monoclinic Cs24Pr7AlO24 in Cm, no. 8 by r2SCAN0 => formation energy -1.9 eV per atom
SrYAuS3 in Cmcm by r²SCAN => formation energy -1.8 eV per atom
tetragonal ScAu8 in I4/mmm, no. 139 by r²SCAN => formation energy -0.3 eV per atom
ZrPt2Se3Te3 in P31m by r2SCAN-L (remark: doubtful: it includes the strain energy of another functional's geometry) => formation energy -0.6 eV per atom
trigonal Fe3Co3Ni4 in P3m1, no. 156 by PBEsol => formation energy 0.0 eV per atom
ScAl4N5 in Immm by r²SCAN => formation energy -1.6 eV per atom
tetragonal Rb2Na2SeTe in P4mm, no. 99 by LAK => formation energy -1.2 eV per atom
BaSrCa4P4 in C2/m by HSE06 => formation energy -1.3 eV per atom